DFT results

With r2SCAN, we obtain for RbTi3N4 (space group P63/mmc) a total spin moment of 0.00 μB/formula unit.
With mBEEF, we obtain for ReRh5Ni2 (space group I4/mmm) (remark: another spin order may be lower) a net moment per formula unit of 1.86 μB.
Calculations on NaSbO3 (space group Fd-3m) with r2SCAN yield a magnetic moment of 0.00 μB per formula unit.
Calculations on La6CoRhIn2 (space group P-1) with r2SCAN yield a magnetic moment per formula unit of 0.00 μB.
With r2SCAN, we obtain for Mg2SnZr (space group P4/mmm, #123) (remark: the magnetic order is undecided) a total spin moment of 0.00 μB per formula unit.
Calculations on CoTl2 (space group Fddd, #70) with BEEF-vdW (remark: another spin order may be lower) yield a net moment per formula unit of 1.26 μB.
Calculations on AlCa3FeHf2O12Si (space group I-42d, #122) with r2SCAN+U yield a net magnetic moment of 0.00 μB/formula unit.
With r2SCAN, we obtain for GeSiY (space group Cmcm, #63) a total magnetic moment of 0.00 μB per formula unit.